Q: What does DFT (r2SCAN) give for EuMg2OsH8 (space group P-3m1, trigonal)?
A: The effective valence band density of states (300 K) is 5.7e+19 cm^-3, the splitting between the top valence band and the next same-spin band is 0.12 eV and the E_VBM − E_VBM(opposite spin) is 2.85 eV.

Q: What does r2SCAN+SOC give for BaAg2TlSe4 (space group I-42m)?
A: The electronic density of states near the Fermi level (within about 0.2 eV) is 0.265 states/eV per atom.

Q: What does hybrid DFT (HSE06) give for antisite Bi on the Y sublattice (Bi_Y) in YBiO3 (space group Pnma, orthorhombic) (remark: further charges may be stable)?
A: The transition level ε(2+/0) measured from the VBM is 0.55 eV and the transition level ε(2+/0) measured down from the CBM is 3.39 eV.

Task: estimate the DFT (r2SCAN) result for La3Cu2In7 (space group Cmmm, orthorhombic).
Answer: stiffness coefficient c11 124 GPa, stiffness coefficient c12 45.8 GPa, stiffness coefficient c13 29.9 GPa, stiffness coefficient c22 110 GPa, stiffness coefficient c23 43.9 GPa and stiffness coefficient c33 110 GPa

Task: estimate the hybrid DFT (HSE06) result for In3AlSbAs3 (space group Cm, monoclinic).
Answer: bulk modulus 57 GPa

Task: estimate the DFT (r2SCAN) result for LaNiCuGaSn (space group P4/nmm, tetragonal).
Answer: La 5d partial density of states at the Fermi level per eV per La atom 0.71, La 4f partial density of states at the Fermi level per eV per La atom 0.077, Ni 3d partial density of states at the Fermi level per eV per Ni atom 0.53, Cu 3d partial density of states at the Fermi level per eV per Cu atom 0.075, Ga 4s partial density of states at the Fermi level per eV per Ga atom 0.031 and Ga 4p partial density of states at the Fermi level per eV per Ga atom 0.54

Q: What does r2SCAN+rVV10 give for Y3Ge4(001) deposited on copper niobium sulfide (110)?
A: The d_min (film–substrate) is 2.37 Å.

Q: What does DFT (r2SCAN) give for RbEuO2 (space group R-3m, rhombohedral) (remark: without LO-TO splitting)?
A: The top zone-centre optical mode is 441 cm-1.

Task: estimate the DFT (r2SCAN) result for Zr6ZnAl (space group P4/mmm, tetragonal).
Answer: unscreened intraband plasma energy 3.40 eV, position of the lowest plasmon resonance 16.12 eV, negative of the ratio of the real to the imaginary part of the permittivity at 633 nm 0.15, α_s (opaque sample) 38 %, luminous transmittance of a 10 nm thick film 22 % and hyperbolic bandwidth 0.00 eV

Task: estimate the r2SCAN+U result for Sr2CoO3Cl (space group P21/m, monoclinic).
Answer: magnetic moment 0.0 μB per atom

Q: What does r2SCAN with spin–orbit coupling give for electrons in the conduction band of ZrSiSe (zirconium silicon selenide) (space group P4/nmm, tetragonal) (remark: The undoped crystal's own electrons and holes change the coefficient by 10 μV/K or more up to 10²⁰ per cm³ at 300 K, up to 10²¹ at 600 K and up to 10²¹ at 900 K, and the second set's often at heavier doping and lower temperature too. Those values, of which some even have their sign reversed, hang on the overlap, and on giving electrons and holes the same relaxation time. r2SCAN can close a real gap. HSE06 gives these bands no gap)?
A: The 600 K Seebeck coefficient when doped to 1e+18 carriers per cubic centimeter is 12 μV/K, the 600 K Seebeck coefficient when doped to 1e+19 carriers per cubic centimeter is 10 μV/K and the 600 K Seebeck coefficient when doped to 1e+21 carriers per cubic centimeter is -60 μV/K.

Task: estimate the r2SCAN+rVV10 result for a-Ge18Te58Se24 (remark: a learned potential made the glass).
Answer: density 5.094 g/cm³, Young's modulus of elasticity 16.856 GPa, average coordination number 2.420, average bond length 2.603 Å and formation energy per atom (E_form) -0.002 eV per atom